bismuth copper platinum oxide Bi₂CuPtO₆ (space group P2₁/c)
functional: r2SCAN meta-GGA
second-order elastic constant C11: 213 GPa
second-order elastic constant C12: 106 GPa
second-order elastic constant C13: 56.1 GPa
second-order elastic constant C22: 176 GPa
second-order elastic constant C23: 77.6 GPa
second-order elastic constant C33: 59.4 GPa

intermetallic Ca₅ZnGa₄ (space group P4/mmm)
functional: r2SCAN meta-GGA
second-order elastic constant C11: 58.9 GPa
second-order elastic constant C12: 31.7 GPa
second-order elastic constant C13: 32.3 GPa
second-order elastic constant C33: 58.7 GPa
second-order elastic constant C44: 43.7 GPa
second-order elastic constant C66: 43.4 GPa

silver indium fluoride Ag₅InF₈ (space group C2/m)
functional: r2SCAN meta-GGA
second-order elastic constant C44: 6.9 GPa
second-order elastic constant C55: 3.6 GPa
second-order elastic constant C66: 3.3 GPa
second-order elastic constant C15: -3.9 GPa
second-order elastic constant C25: -3.0 GPa
second-order elastic constant C35: -5.7 GPa

chromium(II) phosphate (Cr₃(PO₄)₂) (space group P-1)
functional: r2SCAN+U
second-order elastic constant C45: -7.6 GPa
second-order elastic constant C46: 8.9 GPa
second-order elastic constant C56: -17.0 GPa

GeAsP (space group C2)
functional: r2SCAN+rVV10
second-order elastic constant C11: 28.8 GPa
second-order elastic constant C12: 9.1 GPa
second-order elastic constant C13: 14.1 GPa
second-order elastic constant C22: 85.3 GPa
second-order elastic constant C23: 21.3 GPa
second-order elastic constant C33: 73.8 GPa

CaNiZnGe2 (space group I-4m2)
functional: r2SCAN meta-GGA
second-order elastic constant C11: 155 GPa
second-order elastic constant C12: 31.8 GPa
second-order elastic constant C13: 64.3 GPa
second-order elastic constant C33: 156 GPa
second-order elastic constant C44: 42.9 GPa
second-order elastic constant C66: 31.8 GPa

GaGeTe3 (space group Cmc21)
functional: r2SCAN+rVV10
remark: elastically unstable
second-order elastic constant C44: -0.6 GPa
second-order elastic constant C55: 20.2 GPa
second-order elastic constant C66: 3.7 GPa

Rb₂Ni(SO₄)₂·6H₂O (space group P2₁/c)
functional: r2SCAN+U
second-order elastic constant C46: 0.1 GPa

Hf3Ir2Au3 (space group P-62m)
functional: r2SCAN meta-GGA
second-order elastic constant C11: 278 GPa
second-order elastic constant C12: 144 GPa
second-order elastic constant C13: 125 GPa
second-order elastic constant C33: 251 GPa
second-order elastic constant C44: 75.2 GPa

VN₃S₂Cl₂ (space group P-1)
functional: r2SCAN+rVV10
second-order elastic constant C44: 8.9 GPa
second-order elastic constant C55: 6.9 GPa
second-order elastic constant C66: 18.2 GPa
second-order elastic constant C14: 1.9 GPa
second-order elastic constant C15: -1.4 GPa
second-order elastic constant C16: 3.1 GPa

intermetallic MnGaAl (space group Amm2)
functional: r2SCAN meta-GGA
second-order elastic constant C11: 216 GPa
second-order elastic constant C12: 41.8 GPa
second-order elastic constant C13: -9.7 GPa
second-order elastic constant C22: 294 GPa
second-order elastic constant C23: 40.6 GPa
second-order elastic constant C33: 212 GPa

CaMgVO4F (space group C2/c)
functional: r2SCAN meta-GGA
remark: elastically unstable
second-order elastic constant C11: 165 GPa
second-order elastic constant C12: 54.9 GPa
second-order elastic constant C13: 40.5 GPa
second-order elastic constant C22: 222 GPa
second-order elastic constant C23: 55.5 GPa
second-order elastic constant C33: 133 GPa